First-principles data

Calculations on YAu₄In [#65] with PBEsol yield a cell volume of 244.0 Å³ and a number of formula units Z of 2.